First-principles data

Calculations on YbFeNiGe₂ in I4̄m2, no. 119 with DFT-r2SCAN yield a field gradient Vzz (Fe) of -1.43 ×10²¹ V/m², a field gradient's asymmetry (Fe) of 0.64, a field gradient Vzz (Ni) of 0.40 ×10²¹ V/m², a field gradient's asymmetry (Ni) of 0.91, a quadrupole coupling size (Ni) of 1.58 MHz and a highest NQR line (Ni) of 0.895 MHz.
With r2SCAN shifted to the HSE06 gap, we obtain for Sc2GeS4 in Pnma a refractive index at long wavelengths of 2.81, an electronic permittivity of 7.88, a refractive index at 589 nm of 3.13, a birefringence at long wavelengths of 0.095, a birefringence at 589 nm of 0.143 and an onset of direct absorption at 1 per μm of 2.30 eV.